Simulation summary

| Compound | Symmetry | Method | Remark | Result |
|---|---|---|---|---|
| Br1 I1 Mg1 | #156 | r2SCAN+rVV10 | - | unit cell volume 91.17 Å³; number of atoms in the cell 3 |
| O8 Si1 Sn1 Zn4 | #216 | PBEsol | - | conventional cell volume (56 atoms) 594.9 Å³ |
| Pb3 Se1 Te2 | #71 | GFN1-xTB (tight binding) | - | unit cell volume (Z = 2) 344.2 Å³ |
| spinel MnFe2O4 | Fd-3m | PBE | - | cell volume (56 atoms) 603.1 Å³ |
| Cu1 Li1 O9 P3 | #19 | r²SCAN | - | cell volume V (56 atoms) 616.6 Å³ |
| Sb1 Se4 Te1 | #2 | r2SCAN+rVV10 | - | cell volume (12 atoms) 344.0 Å³; volume per atom 28.67 Å³ |
| Al3 As5 Ga3 Sb1 | #156 | GFN1-xTB (tight binding) | - | unit-cell volume (Z = 1) 283.8 Å³ |
| YAgTe2 | P-421m | r2SCAN+rVV10 | - | unit cell volume (Z = 2) 234.5 Å³ |
| L10 CoPd | - | MEAM (force field) | - | unit cell volume 25.84 Å³; number of formula units Z 1 |
| Cs2 Mn1 S2 | #72 | PET-OMat-S (machine-learned potential) | - | unit-cell volume (Z = 4) 680.6 Å³ |
| face-centered cubic Pt | - | LDA | - | unit cell volume (4 atoms) 59.41 Å³ |
| PdBr2 | R-3m | LDA | - | unit cell volume (hexagonal axes) 197.7 Å³; number of formula units Z 3; volume per atom 21.97 Å³ |
| Bi1 Ca1 I1 Mg1 | #166 | r2SCAN+rVV10 | - | unit cell volume (hexagonal axes) 819.6 Å³; number of atoms in the cell 24 |
| Hf3 S1 Se4 Te1 | #8 | PET-OMat-S (machine-learned potential) | doubtful: it relaxed to a cell whose proportions differ from the given one's by over 8% | unit cell volume 539.6 Å³; number of atoms in the cell 18; volume per atom 29.98 Å³ |
| Ge2 Ir3 Nb3 Si1 | #189 | PET-OMat-S (machine-learned potential) | - | cell volume V 140.5 Å³; number of atoms in the cell 9 |
| Hf1 Rh6 Ti1 | #123 | r²SCAN | - | cell volume V 115.9 Å³; number of atoms in the cell 8 |